Task: estimate the HSE06 + spin-orbit coupling result for CdSe (space group R3m).
Answer: intrinsic Saa(900 K) -607 μV/K and intrinsic Scc(900 K) -632 μV/K

Q: What does HSE06 + spin-orbit coupling give for InS (space group P63/mmc)?
A: The intrinsic Saa(900 K) is -802 μV/K.

Q: What does HSE06 + spin-orbit coupling give for epsilon-HfH2?
A: The thermopower S (undoped, T = 300 K) is -5 μV/K, the thermopower S (undoped, T = 600 K) is -10 μV/K and the thermopower S (undoped, T = 900 K) is -17 μV/K.

Task: estimate the r²SCAN + spin-orbit coupling result for SrCuTeF (space group P4/nmm).
Answer: intrinsic Saa(900 K) -362 μV/K and intrinsic Scc(900 K) -1047 μV/K

Task: estimate the HSE06 + spin-orbit coupling result for luzonite (Cu3AsS4).
Answer: thermopower S (undoped, T = 600 K) -13 μV/K and thermopower S (undoped, T = 900 K) 40 μV/K

Task: estimate the r²SCAN + spin-orbit coupling result for AgMgGaTe3 (space group Cm) (remark: The undoped crystal's own electrons and holes change the coefficient by 10 μV/K or more up to 10¹⁸ per cm³ at 600 K and up to 10¹⁹ at 900 K, and the second set's often at heavier doping and lower temperature too. Those values, of which some even have their sign reversed, hang on the gap, and on giving electrons and holes the same relaxation time. r2SCAN usually makes a gap too narrow. HSE06 gives these bands a gap of 0.97 eV).
Answer: thermopower S (undoped, best-conducting direction, 300 K) -137 μV/K, thermopower S (undoped, best-conducting direction, 600 K) -98 μV/K, thermopower S (undoped, best-conducting direction, 900 K) -95 μV/K, thermopower S at room temperature (undoped, direction of second-highest electrical conductivity) -610 μV/K, thermopower S at 600 K (undoped, direction of second-highest electrical conductivity) -321 μV/K and thermopower S at 900 K (undoped, direction of second-highest electrical conductivity) -212 μV/K

Q: What does r²SCAN + spin-orbit coupling give for CaAs3 (space group P-1) (remark: The undoped crystal's own electrons and holes change the coefficient by 10 μV/K or more up to 10¹⁹ per cm³ at 300 K, up to 10²⁰ at 600 K and up to 10²⁰ at 900 K, and the second set's often at heavier doping and lower temperature too. Those values, of which some even have their sign reversed, hang on the overlap, and on giving electrons and holes the same relaxation time. r2SCAN can close a real gap)?
A: The thermoelectric power of the undoped crystal along its least conducting principal axis at room temperature is -17 μV/K, the thermoelectric power of the undoped crystal along its least conducting principal axis at 600 K is -9 μV/K and the thermoelectric power of the undoped crystal along its least conducting principal axis at 900 K is -34 μV/K.

Task: estimate the r²SCAN + spin-orbit coupling result for Cu2HgSnS4 (space group Pmn21) (remark: The undoped crystal's own electrons and holes change the coefficient by 10 μV/K or more up to 10¹⁹ per cm³ at 300 K, up to 10²⁰ at 600 K and up to 10²⁰ at 900 K, and the second set's often at heavier doping and lower temperature too. Those values, of which some even have their sign reversed, hang on the gap, and on giving electrons and holes the same relaxation time. r2SCAN usually makes a gap too narrow. HSE06 gives these bands a gap of 0.74 eV).
Answer: thermopower S (undoped, T = 300 K) -83 μV/K, thermopower S (undoped, T = 600 K) -78 μV/K and thermopower S (undoped, T = 900 K) -73 μV/K

Task: estimate the r²SCAN + spin-orbit coupling result for Ag2InGaO4 (space group P-3m1) (remark: The undoped crystal's own electrons and holes change the coefficient by 10 μV/K or more up to 10¹⁸ per cm³ at 600 K and up to 10¹⁹ at 900 K, and the second set's often at heavier doping and lower temperature too. Those values, of which some even have their sign reversed, hang on the gap, and on giving electrons and holes the same relaxation time. r2SCAN usually makes a gap too narrow. HSE06 gives these bands a gap of 1.74 eV).
Answer: thermopower S (undoped, T = 600 K) -423 μV/K and thermopower S (undoped, T = 900 K) -266 μV/K

Task: estimate the r²SCAN + spin-orbit coupling result for tetragonal Pb3O4.
Answer: thermopower S (undoped, T = 900 K) -576 μV/K

Q: What does r²SCAN + spin-orbit coupling give for Sb3SeS3 (space group P-1) (remark: The undoped crystal's own electrons and holes change the coefficient by 10 μV/K or more up to 10²¹ per cm³ at 300 K, up to 10²¹ at 600 K and up to 10²¹ at 900 K, and the second set's often at heavier doping and lower temperature too. Those values, of which some even have their sign reversed, hang on the overlap, and on giving electrons and holes the same relaxation time. r2SCAN can close a real gap. HSE06 gives these bands no gap)?
A: The thermopower S (undoped, T = 300 K) is -1 μV/K, the thermopower S (undoped, T = 600 K) is -3 μV/K and the thermopower S (undoped, T = 900 K) is -5 μV/K.

Task: estimate the HSE06 + spin-orbit coupling result for PbP7 (space group P21/c).
Answer: thermopower S (undoped, T = 600 K) 430 μV/K and thermopower S (undoped, T = 900 K) 371 μV/K

Task: estimate the r²SCAN + spin-orbit coupling result for CsCu2Sc3Te6 (space group C2/m) (remark: The undoped crystal's own electrons and holes change the coefficient by 10 μV/K or more up to 10¹⁹ per cm³ at 300 K, up to 10¹⁹ at 600 K and up to 10²⁰ at 900 K, and the second set's often at heavier doping and lower temperature too. Those values hang on the gap, and on giving electrons and holes the same relaxation time. r2SCAN usually makes a gap too narrow. HSE06 gives these bands a gap of 0.47 eV).
Answer: thermopower S (undoped, best-conducting direction, 300 K) 155 μV/K, thermopower S (undoped, best-conducting direction, 600 K) 102 μV/K, thermopower S (undoped, best-conducting direction, 900 K) 73 μV/K, thermopower S at room temperature (undoped, direction of second-highest electrical conductivity) -98 μV/K, thermopower S at 600 K (undoped, direction of second-highest electrical conductivity) -108 μV/K and thermopower S at 900 K (undoped, direction of second-highest electrical conductivity) -107 μV/K

Task: estimate the HSE06 + spin-orbit coupling result for Y2AgP2O (space group C2/m).
Answer: thermoelectric power of the undoped crystal along its least conducting principal axis at room temperature 724 μV/K, thermoelectric power of the undoped crystal along its least conducting principal axis at 600 K 461 μV/K and thermoelectric power of the undoped crystal along its least conducting principal axis at 900 K 376 μV/K

Q: What does HSE06 give for LiSmCu2P2 (space group P-3m1)?
A: The intrinsic Saa(300 K) is -1 μV/K, the intrinsic Saa(600 K) is 2 μV/K, the intrinsic Saa(900 K) is 6 μV/K, the intrinsic Scc(300 K) is -21 μV/K, the intrinsic Scc(600 K) is -37 μV/K and the intrinsic Scc(900 K) is -45 μV/K.

Task: estimate the HSE06 + spin-orbit coupling result for Ba6Hf5S16 (space group I4/mmm).
Answer: intrinsic Saa(900 K) -512 μV/K